{"compound": "CaCu2Y2", "space_group": "P4/mbm, #127", "method": "r²SCAN", "interband ε2 at 0.5 eV": 110, "interband ε2 at 0.75 eV": 52, "interband ε2 at 1 eV": 37, "interband ε2 at 1.25 eV": 24, "interband ε2 at 1.5 eV": 18, "interband ε2 at 2 eV": 9.2}
{"compound": "K3SnAs3", "space_group": "Cm", "method": "r2SCAN+rVV10", "interband ε2 at 0.5 eV": 5.8, "interband ε2 at 0.75 eV": 1.9, "interband ε2 at 1 eV": 1.4, "interband ε2 at 1.25 eV": 0.94, "interband ε2 at 1.5 eV": 1.4, "interband ε2 at 2 eV": 2.8}
{"compound": "B2Os2Pr", "space_group": "Fddd, #70", "method": "r²SCAN", "interband ε2 at 3 eV": 13, "interband ε2 at 5 eV": 9.0}
{"compound": "InGa2Ge", "space_group": "R-3m", "method": "r²SCAN", "interband ε2 at 3 eV": 7.6, "interband ε2 at 5 eV": 2.5}
{"compound": "Y5HfAs6", "space_group": "C2/m", "method": "r²SCAN", "interband ε2 at 3 eV": 11, "interband ε2 at 5 eV": 9.2}
{"compound": "Mn2NbTi3", "space_group": "P4/mmm, #123", "method": "r²SCAN", "interband ε2 at 3 eV": 24, "interband ε2 at 5 eV": 11}
{"compound": "Hf2IrZr", "space_group": "Cmcm, #63", "method": "r²SCAN", "interband ε2 at 0.5 eV": 81, "interband ε2 at 0.75 eV": 55, "interband ε2 at 1 eV": 35, "interband ε2 at 1.25 eV": 25, "interband ε2 at 1.5 eV": 27, "interband ε2 at 2 eV": 20}
{"compound": "PtRu2Ta3", "space_group": "Pmma, #51", "method": "r²SCAN", "interband ε2 at 0.5 eV": 75, "interband ε2 at 0.75 eV": 49, "interband ε2 at 1 eV": 37, "interband ε2 at 1.25 eV": 33, "interband ε2 at 1.5 eV": 31, "interband ε2 at 2 eV": 26}